DFT results

Zr6RuAl2 (P-62m) by r²SCAN → DOS at the Fermi level 1.05 per eV per atom
Sr2Ga5Al3 (P-4m2) by r²SCAN → DOS at the Fermi level 0.20 per eV per atom
V12AuGa3 (Pmmm) by r²SCAN → DOS at the Fermi level 0.95 per eV per atom
Sc2Ru5GaSi2 (P4/mbm) by r²SCAN → DOS at the Fermi level 0.63 per eV per atom